LuGG (space group Ia-3d), Mn<sub>Ga</sub> center, site 24d at 0.38 0 0.25 | r2SCAN with HSE06 band edges | (3+/2+) triple donor level below the conduction band 4.84 eV | (2+/1+) double donor level above the valence band 1.91 eV | (2+/1+) double donor level below the conduction band 3.29 eV | (1+/0) donor level above the valence band 2.62 eV | (1+/0) donor level below the conduction band 2.58 eV
Y<sub>4</sub>N<sub>2</sub>S<sub>3</sub> (space group Pnnm), Cl<sub>S</sub> center, site 4g at 0.3 0.8 0 | r2SCAN with HSE06 band edges (remark: further charges may be stable) | (1+/0) donor level below the conduction band 0.05 eV
yttrium trifluoride (space group P6<sub>3</sub>/m), Cu<sub>i</sub> center | r2SCAN with HSE06 band edges (remark: further charges may be stable) | (3+/2+) triple donor level below the conduction band 9.39 eV | (2+/1+) double donor level above the valence band 3.87 eV | (2+/1+) double donor level below the conduction band 6.56 eV | (1+/0) donor level above the valence band 8.18 eV | (1+/0) donor level below the conduction band 2.25 eV
Sr<sub>2</sub>CaO<sub>3</sub> (space group P-3m1), Fe<sub>Ca</sub> center | r2SCAN with HSE06 band edges | (3+/2+) triple donor level below the conduction band 4.60 eV | (2+/1+) double donor level below the conduction band 3.98 eV | (1+/0) donor level above the valence band 2.61 eV | (1+/0) donor level below the conduction band 2.26 eV